{"formula": "Rb3AuSn4", "sg": "Pmmn, #59", "xc": "PBE", "net magnetic moment [μB per atom]": 0.00}
{"formula": "Lu6(BO3)4(CO3)2(C2O4)", "sg": "P21/c, #14", "xc": "r2SCAN", "net magnetic moment [μB per atom]": 0.00}
{"formula": "cubic SnTe", "xc": "rev-vdW-DF2", "net magnetic moment [μB per atom]": 0.00}
{"formula": "HgO", "sg": "Cmcm, #63", "xc": "r2SCAN+rVV10", "net magnetic moment [μB per atom]": 0.00}
{"formula": "SiBO3F", "sg": "R3, #146", "xc": "r2SCAN", "net magnetic moment [μB per atom]": 0.00}
{"formula": "Ti2OF5", "sg": "Imm2", "xc": "r2SCAN+U", "net magnetic moment [μB per atom]": 0.12}
{"formula": "LiMgRhAs", "sg": "F-43m", "xc": "PBEsol", "net magnetic moment [μB per atom]": 0.00}
{"formula": "NiHfSe2", "sg": "P3m1, #156", "xc": "r2SCAN", "net magnetic moment [μB per atom]": 0.00}
{"formula": "CeOsPN", "sg": "P4/nmm", "xc": "r2SCAN", "net magnetic moment [μB per atom]": 0.00}
{"formula": "CsCdIn2", "sg": "Cmcm", "xc": "r2SCAN+rVV10", "net magnetic moment [μB per atom]": 0.00}
{"formula": "zinc-blende MnS", "xc": "r2SCAN+rVV10", "net magnetic moment [μB per atom]": 0.00}
{"formula": "GeAsH3Br4", "sg": "P1, #1", "xc": "r2SCAN+D4", "net magnetic moment [μB per atom]": 0.00}
{"formula": "Na2RaSiO4", "sg": "I-42m, #121", "xc": "r2SCAN", "net magnetic moment [μB per atom]": 0.00}
{"formula": "LiBaIr", "sg": "P63/mmc, #194", "xc": "PBE", "net magnetic moment [μB per atom]": 0.00}
{"formula": "Re2BeSi", "sg": "Fm-3m, #225", "xc": "r2SCAN", "net magnetic moment [μB per atom]": 0.00}
{"formula": "SrThTi2O6", "sg": "Pmc21, #26", "xc": "r2SCAN+U", "net magnetic moment [μB per atom]": 0.00}
{"formula": "Ca5Sn3", "sg": "I4/mcm, #140", "xc": "r2SCAN", "net magnetic moment [μB per atom]": 0.00}
{"formula": "LiPrSn", "sg": "F-43m", "xc": "r2SCAN", "remark": "4f moments left out", "net magnetic moment [μB per atom]": 0.00}
{"formula": "Li2CO3", "sg": "Cc, #9", "xc": "r2SCAN", "net magnetic moment [μB per atom]": 0.00}
{"formula": "PdH", "sg": "P63/mmc", "xc": "r2SCAN", "net magnetic moment [μB per atom]": 0.00}
{"formula": "BaSb2", "sg": "P21/m, #11", "xc": "optB86b-vdW", "net magnetic moment [μB per atom]": 0.00}
{"formula": "Y2GeI2", "sg": "R-3m", "xc": "rev-vdW-DF2", "net magnetic moment [μB per atom]": 0.00}
{"formula": "RbFeCl3", "sg": "Imm2, #44", "xc": "PBE", "net magnetic moment [μB per atom]": 0.00}
{"formula": "Ni(OH)2", "sg": "Pmn21, #31", "xc": "HSE06", "net magnetic moment [μB per atom]": 0.00}
{"formula": "A15 Nb3Ga", "sg": "Pm-3n, #223", "xc": "r2SCAN", "net magnetic moment [μB per atom]": 0.00}
{"formula": "SnI2", "sg": "P-3m1, #164", "xc": "r2SCAN+rVV10", "net magnetic moment [μB per atom]": 0.00}
{"formula": "LiSrPo3", "sg": "P4/nmm, #129", "xc": "r2SCAN+rVV10", "net magnetic moment [μB per atom]": 0.00}
{"formula": "Rb2GaCl7", "sg": "P21/m, #11", "xc": "HSE06", "net magnetic moment [μB per atom]": 0.00}
{"formula": "KFeF4", "sg": "Cmcm", "xc": "r2SCAN", "net magnetic moment [μB per atom]": 0.00}
{"formula": "WOCl2", "sg": "P63/m, #176", "xc": "r2SCAN+rVV10", "net magnetic moment [μB per atom]": 0.00}
{"formula": "NdFeSi", "sg": "P4/nmm", "measured": "saturation moment per atom = 0.467 μB (PbFCl type)", "xc": "r2SCAN", "remark": "4f moments left out", "net magnetic moment [μB per atom]": 0.00}
{"formula": "CsSnBr2F", "sg": "P21/c, #14", "xc": "r2SCAN+rVV10", "net magnetic moment [μB per atom]": 0.00}